Simulation summary

We ran DFT (r2SCAN) on BSiAsN4 (space group R3) and found that its unit cell volume (hexagonal axes, Z = 3) is 270.1 Å³. We ran MACE-MPA-0 (machine-learned potential) on CeYAu4In2 (space group P4/mmm) and found that its volume of the unit cell is 178.1 Å³ and its number of formula units Z is 1.